Calculated properties

PBE+D3 run on α-LiBO2 finished: volume of the conventional unit cell = 147.0 Å³, number of atoms in the cell = 16